Computed values

zinc-blende GaAs (space group F-43m) was studied in DFT-LDA, where its volume of the unit cell equals 178.7 Å³, its number of atoms in the cell equals 8 and its volume per atom equals 22.33 Å³.
ScInO3 (space group P6_3/mmc, #194) was studied in r2SCAN meta-GGA, where its volume of the unit cell equals 129.2 Å³ and its number of atoms in the cell equals 10.
Zr16CrAs15 (space group Im-3m, #229) was studied in r2SCAN meta-GGA, where its cell volume (64 atoms) equals 1304 Å³.
Within PET-OMat-S (machine-learned potential), CaCoSn (space group P4/nmm) is found to have a unit-cell volume (Z = 2) of 135.2 Å³ and a volume per atom of 22.54 Å³.
Within PET-OMAD-S+D3(BJ) (machine-learned potential), CdCN2 (space group I-42d, #122) (remark: doubtful: it relaxed to a cell whose proportions differ from the given one's by over 8%) is found to have a unit cell volume of 507.6 Å³, a number of formula units Z of 8 and a volume per atom of 15.86 Å³.
BaSrCa4O6 (space group C2/m, #12) was studied in rigid-ion Morse (force field), where its conventional cell volume (24 atoms) equals 363.2 Å³.
NbVPt8 (space group Cmmm) was studied in r2SCAN+D3(BJ), where its unit cell volume equals 300.2 Å³ and its number of formula units Z equals 2.
MgBr2 (space group P-3m1, #164) was studied in GGA-PBE, where its unit cell volume (3 atoms) equals 94.26 Å³.
V2NAs (space group P6_3/mmc, #194) was studied in r2SCAN meta-GGA, where its unit cell volume (Z = 2) equals 92.98 Å³.
Within DFT-LDA, CdZn2Se3 (space group P3m1) is found to have a unit-cell volume of 140.9 Å³, a number of formula units Z of 1 and a volume per atom of 23.48 Å³.
Within r2SCAN meta-GGA, B2 CoAl is found to have a unit cell volume (Z = 1) of 22.45 Å³.
Gd3GaO6 (space group Cmc2_1, #36) was studied in r2SCAN meta-GGA, where its volume of the conventional unit cell equals 554.4 Å³ and its number of formula units Z equals 4.